Calculations on Ti3Ni4Bi2Sb2 (I-42m) with r²SCAN yield an electron Frohlich coupling of 0.224, an electron polaron binding of 7.5 meV, an electron polaron mass of 1.3 m_e, a hole Frohlich coupling of 0.183, a hole polaron binding of 6.2 meV and a hole polaron mass of 0.82 m_e.

Calculations on Sc2ZnO4 (Fd-3m) with r²SCAN yield an electron Frohlich coupling of 1.63, an electron polaron binding of 131 meV, an electron polaron mass of 0.66 m_e, a hole Frohlich coupling of 3.20, a hole polaron binding of 264 meV and a hole polaron mass of 4.5 m_e.

With r²SCAN, we obtain for RuFeHfSi (F-43m) an electron Frohlich coupling of 0.399, an electron polaron binding of 16 meV, a hole Frohlich coupling of 0.188, a hole polaron binding of 7.7 meV, a hole polaron mass of 0.30 m_e and a mean longitudinal polar phonon of 41 meV.

With r2SCAN+rVV10 and r2SCAN, we obtain for Sr2BaAs4 (Fdd2) an electron Frohlich coupling of 0.869, an electron polaron binding of 17 meV, an electron polaron mass of 0.59 m_e and a mean longitudinal polar phonon of 19 meV.

With r²SCAN, we obtain for Li2Si3O7 (Pbcm) an electron Frohlich coupling of 1.86, an electron polaron binding of 188 meV, an electron polaron mass of 0.79 m_e and a mean longitudinal polar phonon of 98 meV.

With r²SCAN, we obtain for LiNa2K3TeO6 (Cc) an electron Frohlich coupling of 3.49, an electron polaron binding of 147 meV, an electron polaron mass of 1.0 m_e, a hole Frohlich coupling of 13.4 and a mean longitudinal polar phonon of 40 meV.

Calculations on Ag6SrF8 (R-3) with r²SCAN yield an electron Frohlich coupling of 3.39, an electron polaron binding of 106 meV, an electron polaron mass of 1.3 m_e and a mean longitudinal polar phonon of 30 meV.

Calculations on AlGaBaSe4 (P4/nbm) with r2SCAN+rVV10 and r2SCAN yield an electron Frohlich coupling of 1.08, an electron polaron binding of 27 meV, an electron polaron mass of 0.40 m_e, a hole Frohlich coupling of 1.97, a hole polaron binding of 50 meV and a hole polaron mass of 1.5 m_e.

With r²SCAN, we obtain for La3CdAlS7 (P63) an electron Frohlich coupling of 2.21, an electron polaron binding of 77 meV, an electron polaron mass of 1.7 m_e and a mean longitudinal polar phonon of 34 meV.

Calculations on Zr3Ni4Bi2Sb2 (I-42m) with r²SCAN yield an electron Frohlich coupling of 0.209, an electron polaron binding of 6.0 meV, an electron polaron mass of 0.92 m_e, a hole Frohlich coupling of 0.232, a hole polaron binding of 6.7 meV and a mean longitudinal polar phonon of 29 meV.

With r²SCAN, we obtain for PdBa2F6 (Cmce) an electron Frohlich coupling of 23.0 and a mean longitudinal polar phonon of 35 meV.

Calculations on GaBiO2S (P4mm) with r²SCAN yield an electron Frohlich coupling of 1.14, an electron polaron binding of 57 meV, an electron polaron mass of 0.39 m_e, a hole Frohlich coupling of 1.94, a hole polaron binding of 98 meV and a hole polaron mass of 1.2 m_e.

With r²SCAN, we obtain for Ti2Ni2GaBi (I-42d) an electron Frohlich coupling of 0.199, an electron polaron binding of 6.9 meV, an electron polaron mass of 0.88 m_e, a hole Frohlich coupling of 0.265 and a hole polaron binding of 9.2 meV.

Calculations on ScHoS3 (Pnma) with r²SCAN yield an electron Frohlich coupling of 1.78, an electron polaron binding of 74 meV, an electron polaron mass of 1.7 m_e, a hole Frohlich coupling of 1.37, a hole polaron binding of 57 meV and a hole polaron mass of 0.79 m_e.

Calculations on Mg2CaF6 (C2/m) with r²SCAN yield an electron Frohlich coupling of 4.38, an electron polaron binding of 253 meV, an electron polaron mass of 1.7 m_e and a mean longitudinal polar phonon of 54 meV.

Calculations on AgSO3 (P21/c) with r²SCAN yield an electron Frohlich coupling of 4.93, an electron polaron binding of 163 meV and a mean longitudinal polar phonon of 30 meV.

Calculations on AlGaZn3Se6 (R3) with r²SCAN yield an electron Frohlich coupling of 0.517, an electron polaron binding of 15 meV, an electron polaron mass of 0.20 m_e, a hole Frohlich coupling of 1.46, a hole polaron binding of 44 meV and a hole polaron mass of 1.5 m_e.

With r2SCAN+rVV10 and r2SCAN, we obtain for Ga2Mg2Se4S (P-3m1) an electron Frohlich coupling of 0.586, an electron polaron binding of 21 meV, an electron polaron mass of 0.18 m_e, a hole Frohlich coupling of 1.86 and a hole polaron binding of 69 meV.

Calculations on SnSrF4 (P4/nmm) with r2SCAN+rVV10 and r2SCAN yield an electron Frohlich coupling of 4.95, an electron polaron binding of 217 meV, a hole Frohlich coupling of 9.08 and a mean longitudinal polar phonon of 41 meV.

With r²SCAN, we obtain for SrAsF5 (Pbcm) an electron Frohlich coupling of 6.32, a hole Frohlich coupling of 10.5 and a mean longitudinal polar phonon of 46 meV.

Calculations on BaPdI4O12 (P1) with r²SCAN yield an electron Frohlich coupling of 7.55, a hole Frohlich coupling of 8.80 and a mean longitudinal polar phonon of 37 meV.

Calculations on SrBi2O4 (I41) with r²SCAN yield an electron Frohlich coupling of 2.88, an electron polaron binding of 143 meV, a hole Frohlich coupling of 4.61, a hole polaron binding of 235 meV and a mean longitudinal polar phonon of 47 meV.

Calculations on orthorhombic MgGeN2 (Pna21) with r²SCAN yield an electron Frohlich coupling of 0.624, an electron polaron binding of 59 meV, an electron polaron mass of 0.30 m_e, a hole Frohlich coupling of 1.40 and a hole polaron binding of 135 meV.

Calculations on NbO2 (P21/c) with r²SCAN yield an electron Frohlich coupling of 1.03, an electron polaron binding of 58 meV, an electron polaron mass of 1.9 m_e, a hole Frohlich coupling of 1.41, a hole polaron binding of 81 meV and a mean longitudinal polar phonon of 56 meV.

With r²SCAN, we obtain for SmEr3S6 (P21/m) an electron Frohlich coupling of 1.56, an electron polaron binding of 59 meV, an electron polaron mass of 0.97 m_e, a hole Frohlich coupling of 1.67, a hole polaron binding of 64 meV and a hole polaron mass of 1.1 m_e.

Calculations on wurtz-stannite CdLi2GeO4 with r²SCAN yield an electron Frohlich coupling of 1.47, an electron polaron binding of 101 meV, an electron polaron mass of 0.48 m_e, a hole Frohlich coupling of 4.12, a hole polaron binding of 294 meV and a mean longitudinal polar phonon of 67 meV.

With r2SCAN+rVV10 and r2SCAN, we obtain for NH4AsO2 (P21/c) an electron Frohlich coupling of 3.09, an electron polaron binding of 229 meV, an electron polaron mass of 2.5 m_e, a hole Frohlich coupling of 4.57, a hole polaron binding of 340 meV and a mean longitudinal polar phonon of 71 meV.

Calculations on β-HgI2O6 with r2SCAN+rVV10 and r2SCAN yield an electron Frohlich coupling of 5.11, an electron polaron binding of 199 meV, a hole Frohlich coupling of 4.72, a hole polaron binding of 183 meV and a mean longitudinal polar phonon of 36 meV.

Calculations on PrCsS2 (R-3m) with r2SCAN+rVV10 and r2SCAN yield an electron Frohlich coupling of 2.03, an electron polaron binding of 68 meV, an electron polaron mass of 0.78 m_e, a hole Frohlich coupling of 2.65, a hole polaron binding of 88 meV and a hole polaron mass of 1.7 m_e.

Calculations on LaSnSbO6 (P312) with r²SCAN yield an electron Frohlich coupling of 2.17, an electron polaron binding of 128 meV, an electron polaron mass of 0.71 m_e and a mean longitudinal polar phonon of 57 meV.

Calculations on SrInBF6 (P1) with r2SCAN+rVV10 and r2SCAN yield an electron Frohlich coupling of 6.63, a hole Frohlich coupling of 14.3 and a mean longitudinal polar phonon of 32 meV.

Calculations on BeZn3Se4 (I-42m) with r²SCAN yield an electron Frohlich coupling of 0.416, an electron polaron binding of 15 meV, an electron polaron mass of 0.17 m_e, a hole Frohlich coupling of 0.813, a hole polaron binding of 29 meV and a mean longitudinal polar phonon of 35 meV.